Compound, Space group, Theory, Computed DD-RSH-CAM band gap [eV], observed
tetraindium tritelluride (In4Te3), Pnnm, DD-RSH-CAM, 0.61, "band gap = 0.48 eV (In4Se3 type, orthorhombic, direct)"